Simulation summary

* monoclinic FrY(CO$_{3}$)$_{2}$ (C2/c): DFT-r2SCAN energy separation between the two highest valence bands 0.19 eV
* tetragonal CdS (P4$_{2}$/mnm): r2SCAN+rVV10 energy separation between the two highest valence bands 0.00 eV
* monoclinic Rb$_{3}$TbHo$_{2}$O$_{6}$ (C2/m): DFT-r2SCAN energy separation between the two highest valence bands 0.00 eV
* rhombohedral NdBr$_{2}$F (R3m): r2SCAN+rVV10 energy separation between the two highest valence bands 0.17 eV
* Rb2PtCl4F2 (I4/mmm, No. 139): r2SCAN+rVV10 energy separation between the two highest valence bands 0.00 eV
* orthorhombic Li$_{2}$CuIBr$_{2}$ (Cmc2$_{1}$): r2SCAN+rVV10 energy separation between the two highest valence bands 0.00 eV
* monoclinic C$_{14}$H$_{19}$NO$_{2}$ (P2$_{1}$): r2SCAN+rVV10 energy separation between the two highest valence bands 0.00 eV
* monoclinic Sc$_{4}$N$_{2}$Se$_{3}$ (C2/m): DFT-r2SCAN energy separation between the two highest valence bands 0.00 eV